rhombohedral Zr2NiAl3 in R-3m, no. 166 / r²SCAN / net moment 0.00 μB per atom
gallium(III) arsenide, Bi atom occupying an As lattice site (Bi_As), in the growth that favours it most / r2SCAN with HSE06 band edges / formation energy with Fermi level in mid gap 0.55 eV
orthorhombic CuGaSeS in I212121, no. 24, holes in the valence band / HSE06 with spin–orbit coupling / Seebeck coefficient at 300 K (doping 1e+18 per cm³) 502 μV/K / Seebeck coefficient at 300 K (doping 1e+19 per cm³) 312 μV/K / Seebeck coefficient at 300 K (doping 1e+20 per cm³) 158 μV/K / Seebeck coefficient at 300 K (doping 1e+21 per cm³) 65 μV/K
beta-strontium imide, Na atom occupying a Sr lattice site (Na_Sr) / HSE06 / transition level above valence band (+1/-1) 0.40 eV / transition level below conduction band (+1/-1) 2.77 eV
monoclinic copper iodate in P21/m, no. 11 / HSE06 / calculated least direct gap 3.73 eV / calculated band gap with spin-orbit coupling 3.44 eV
monoclinic KCuRhBr6 in C2, no. 5 / r2SCAN+rVV10 / mean electron mass 8.90 electron masses
rhombohedral Zn2Ga2O5 in R3m, no. 160, +1.5% biaxial strain in the (10-10) plane / HSE06 / calculated smallest direct gap 2.861 eV / energy relative to the unstrained cell 3.564 meV/atom / mean in-plane stress, positive in tension 3.472 GPa
rhombohedral Ba3Sc4O9 in R-3m, no. 166, Ba vacancy (V_Ba), site 6c at 0 0 0.42 / HSE06 (remark: further charges may be stable) / transition level above valence band (+2/0) 0.42 eV / transition level below conduction band (+2/0) 4.53 eV / transition level above valence band (0/-2) 0.75 eV / transition level below conduction band (0/-2) 4.21 eV
hexagonal Zr5Sn3B in P63/mcm, no. 193, (0001) surface plane, top layer half a layer of Zr2B, then Zr3Sn3 / r²SCAN / outer atoms move out from slab middle (Zr) -0.11 Å / outer atoms move out from slab middle (B) -0.99 Å
rhombohedral Sn2GeS6 in R-3, no. 148 / rev-vdW-DF2 / hole mass (harmonic mean over directions) 0.998 m_e
monoclinic MgV4O8 in Pm, no. 6 / r2SCAN+U / density 4.30 g/cm³
non-crystalline SiTe (atomic ratio Si:Te = 23:77) / r2SCAN+rVV10 (remark: a learned potential made the glass) / harmonic heat capacity (100 K) 0.171 J/(g K) / harmonic heat capacity (150 K) 0.196 J/(g K) / harmonic heat capacity (200 K) 0.210 J/(g K) / harmonic heat capacity (250 K) 0.219 J/(g K) / harmonic heat capacity (300 K) 0.224 J/(g K) / harmonic heat capacity (400 K) 0.230 J/(g K)